- Na2Sc2PaS6 (space group C2/m): DFT (r2SCAN) net moment 1.00 μB/formula unit
- cubic Cu3PS4 (space group P-43m, no. 215): r2SCANh net moment 0.00 μB/formula unit
- rhombohedral Sb8Te9 (space group R-3m, no. 166): rev-vdW-DF2 net moment 0.00 μB/formula unit
- rhombohedral Li6NpO6 (space group R-3m, no. 166): r2SCAN+U net moment 0.00 μB/formula unit
- monoclinic SiTe (space group P21/c, no. 14): r2SCAN+rVV10 net moment 0.00 μB/formula unit
- orthorhombic GdInO3: DFT (r2SCAN) (remark: the magnetic order is undecided) net moment 0.00 μB/formula unit
- tetragonal CrMn2GaC (space group P4/mmm, no. 123): DFT (r2SCAN) net moment 0.00 μB/formula unit
- TbCuSb2 (space group P4/nmm): DFT (r2SCAN) (remark: 4f moments left out) net moment 0.00 μB/formula unit